First-principles data

Ga₄Ba₃O₉ (R-3m) was studied in MACE-MPA-0 (machine-learned potential), where its volume of the unit cell (hexagonal axes) equals 638.7 Å³, its number of formula units Z equals 3 and its volume per atom equals 13.31 Å³.
Within rev-vdW-DF2, ReVMo₂Te₈ (Imm2) is found to have a volume of the unit cell (24 atoms) of 602.9 Å³ and a volume per atom of 25.12 Å³.
Within SevenNet-0 (machine-learned potential), InLa₂Ge (Amm2) is found to have a unit cell volume (Z = 2) of 240.3 Å³.
Within r2SCAN+SOC, GaHg₂CuTeS₃ (P1) is found to have a volume of the conventional unit cell (8 atoms) of 191.5 Å³.
Within AM05, PbBeSSe (R3m) (remark: doubtful: it relaxed to a cell whose proportions differ from the given one's by over 8%) is found to have a unit-cell volume (hexagonal axes, Z = 3) of 270.5 Å³.
Within PET-OMat-S+D3(BJ) (machine-learned potential), Bi₆Se₄S₂Te₃ (P-1) is found to have a volume of the unit cell of 440.3 Å³ and a number of formula units Z of 1.
Ta₅Se₂ (I4/mmm) was studied in rev-vdW-DF2, where its volume of the conventional unit cell equals 263.1 Å³ and its number of formula units Z equals 2.
Nb₅BaO₈ (P4/m) was studied in r2SCAN meta-GGA, where its unit cell volume equals 180.7 Å³, its number of atoms in the cell equals 14 and its volume per atom equals 12.91 Å³.
PbSnSSe (P3m1) was studied in DFT-LDA, where its unit cell volume (Z = 1) equals 129.2 Å³ and its volume per atom equals 32.31 Å³.
HMgOF (Pmn2₁) was studied in DFT-LDA, where its unit cell volume equals 67.26 Å³ and its number of formula units Z equals 2.
Within DFT (PBEsol), SnAu₂Pd₂ (P3m1) is found to have a conventional cell volume (5 atoms) of 91.91 Å³.
CrCu₃F₈ (C2) was studied in r2SCAN+U, where its unit cell volume equals 311.3 Å³ and its number of formula units Z equals 2.
HgMn4PaS8 (R3m) was studied in r2SCAN meta-GGA, where its cell volume V (hexagonal axes) equals 900.5 Å³ and its number of atoms in the cell equals 42.
BN (P-6m2) was studied in rVV10, where its cell volume V equals 36.35 Å³ and its number of formula units Z equals 2.
Within r2SCAN meta-GGA, SnIn₂SrO₆ (R3) is found to have a unit cell volume (hexagonal axes, 30 atoms) of 407.4 Å³.
Within r2SCAN meta-GGA, InRuNbMg (F-43m) is found to have a unit cell volume (Z = 4) of 269.6 Å³.